[PBEsol] Sc₄AsTe₃ in Cmmm: volume of the unit cell = 374.6 Å³, number of atoms in the cell = 16
[SevenNet-0 (machine-learned potential)] akimotoite (MgSiO₃): volume of the unit cell (hexagonal axes) = 272.3 Å³, number of formula units Z = 6
[r²SCAN+D3(BJ)] ZnCdGa₄O₈ in C2/m: volume of the unit cell (28 atoms) = 300.4 Å³
[r²SCAN+D4] V₁₃O₃₁ in P6̄: volume of the unit cell (Z = 1) = 614.2 Å³
[PBE] FeCoNi in I4mm: volume of the unit cell (Z = 2) = 67.36 Å³
[PET-OMat-S (machine-learned potential)] SbAs in R3m: volume of the unit cell (hexagonal axes, 6 atoms) = 158.9 Å³
[PBEsol] CuPt₇ in Fm3̄m: volume of the unit cell = 466.7 Å³, number of formula units Z = 4
[OFR2] LaRu₂Ga₃ in P6/mmm: volume of the unit cell = 105.1 Å³, number of formula units Z = 1
[PBEsol] SrPdNiBiSb in P4/nmm: volume of the unit cell (Z = 2) = 222.5 Å³, volume per atom = 22.25 Å³
[MACE-MPA-0 (machine-learned potential)] TiW in P21/m: volume of the unit cell (4 atoms) = 64.74 Å³
[PET-MAD-S 1.6 (machine-learned potential)] TiS₂ in Pbca: volume of the unit cell = 413.0 Å³, number of atoms in the cell = 24
[Stillinger-Weber (force field)] CdHgTe₂ in R3m: volume of the unit cell (hexagonal axes) = 812.2 Å³, number of formula units Z = 6, volume per atom = 33.84 Å³